First-principles data

With PET-OMat-S (machine-learned potential), we obtain for Zr4RuAlC2 in P-6m2 a unit cell volume (Z = 1) of 132.6 Å³.

Calculations on monoclinic Nb5C2 in C2/c with PET-OMAD-S (machine-learned potential) yield a conventional cell volume (28 atoms) of 406.7 Å³.

Calculations on monoclinic RuPdSbTe3 in Pm with r²SCAN+rVV10 yield a cell volume V (Z = 1) of 143.0 Å³.

Calculations on δ′-NbN with vdW-DF yield a volume of the conventional unit cell (Z = 2) of 44.56 Å³.

Calculations on Cs2CuNbSe4 in Fddd with PBEsol yield a unit-cell volume of 2081 Å³ and a number of atoms in the cell of 64.

With BLYP, we obtain for vacancy-ordered double perovskite ZrRb2Cl6 a cell volume (36 atoms) of 1202 Å³.

With r²SCAN+rVV10, we obtain for cubic AlZnCoTi in F-43m a unit cell volume (Z = 4) of 208.3 Å³.

With optB88-vdW, we obtain for TaVC2 in R-3m a cell volume V (hexagonal axes) of 122.7 Å³ and a number of formula units Z of 3.

With PBEsol, we obtain for orthorhombic Ga6Co5 in Immm a unit cell volume (Z = 2) of 268.0 Å³.

Calculations on trigonal TaSCl in P31m with r²SCAN+rVV10 yield a conventional cell volume (Z = 3) of 183.4 Å³.

Calculations on trigonal WCrInScO8 in P3m1 with PBEsol yield a unit-cell volume (Z = 1) of 202.7 Å³.

With LAK, we obtain for orthorhombic perovskite ZrBaS3 a volume of the unit cell (20 atoms) of 516.8 Å³.

Calculations on Ta2NbMo3 in R-3m with mBEEF yield a unit cell volume (hexagonal axes) of 304.9 Å³, a number of formula units Z of 3 and a volume per atom of 16.94 Å³.

With r²SCAN+U+rVV10, we obtain for trigonal VCrCsCl6 in P312 a unit-cell volume of 265.1 Å³, a number of formula units Z of 1 and a volume per atom of 29.45 Å³.

With PET-OMat-S (machine-learned potential), we obtain for monoclinic Sn2NiCu4Ag in Pm a cell volume V of 119.9 Å³ and a number of formula units Z of 1.

Calculations on trigonal WNb3CN3 in P3m1 with PBEsol yield a unit cell volume of 84.68 Å³ and a number of formula units Z of 1.

With r2SCAN, we obtain for trigonal Sn4Ni2Ru5 in P3m1 a volume of the unit cell (11 atoms) of 178.0 Å³ and a volume per atom of 16.18 Å³.

Calculations on cubic Ba4AsSe3 in Pm-3m with r²SCAN+rVV10 yield a volume of the conventional unit cell (Z = 1) of 290.3 Å³ and a volume per atom of 36.29 Å³.

With r2SCAN, we obtain for orthorhombic Ru2Ba3LiO9 in Cmcm a volume of the conventional unit cell of 820.8 Å³ and a number of atoms in the cell of 60.

Calculations on tetragonal ZnMgO2 in P-4m2 with SevenNet-0 (machine-learned potential) yield a unit cell volume of 49.52 Å³ and a number of atoms in the cell of 4.

Calculations on tetragonal ZnCuHf2Si4 in P-4m2 with PET-OMAD-S (machine-learned potential) yield a unit-cell volume of 120.5 Å³ and a number of formula units Z of 1.

With PBEsol, we obtain for monoclinic LuY3C3 in Cc a volume of the unit cell of 460.2 Å³ and a number of atoms in the cell of 28.

Calculations on monoclinic Zr4Se3S in C2 with r2SCAN yield a conventional cell volume (16 atoms) of 313.4 Å³.

Calculations on hexagonal ReK2H9 in P-62m with revPBE yield a cell volume (36 atoms) of 480.6 Å³ and a volume per atom of 13.35 Å³.

Calculations on rhombohedral Al2Hf5C3 in R-3m with r2SCAN yield a unit cell volume (hexagonal axes, 30 atoms) of 473.1 Å³.

With PBEsol, we obtain for rhombohedral Hg2SnPb2Te5 in R3m a cell volume (hexagonal axes, 30 atoms) of 908.3 Å³.

Calculations on rhombohedral NiIr3Si4 in R3 with PBEsol yield a cell volume (hexagonal axes) of 306.0 Å³ and a number of formula units Z of 3.

Calculations on monoclinic Ga6NP3As2 in Pm with GFN1-xTB (tight binding) yield a conventional cell volume of 255.1 Å³ and a number of formula units Z of 1.

Calculations on Y3GaAl2N6 in P3m1 with SCAN+rVV10 yield a volume of the unit cell (12 atoms) of 171.4 Å³.

With SevenNet-l3i5 (machine-learned potential), we obtain for Mg3PdIn in C2/m a volume of the unit cell of 423.0 Å³ and a number of atoms in the cell of 20.

With LDA, we obtain for hexagonal AlTi in P-6m2 a unit-cell volume of 31.50 Å³, a number of atoms in the cell of 2 and a volume per atom of 15.75 Å³.

Calculations on monoclinic Sc6Sb3TeSe2 in C2/m with r2SCAN yield a unit cell volume (24 atoms) of 570.0 Å³ and a volume per atom of 23.75 Å³.